r2SCAN+rVV10 gives C3H14N2O11S2U [P2/c] an energy above hull (E_hull) of 73 meV atom⁻¹, an atomization energy per atom of 4.41 eV atom⁻¹, a mass density of 3.02 g cm⁻³ and an energy of formation including the spin-orbit interaction of -1.112 eV atom⁻¹.
r2SCAN predicts that langbeinite-type Tl₂Mg₂Mo₃O₁₂ has an energy above hull (E_hull) of 0.0 meV atom⁻¹, an atomization energy per atom of 5.28 eV atom⁻¹, a mass density of 4.99 g cm⁻³ and an energy of formation including the spin-orbit interaction of -2.174 eV atom⁻¹.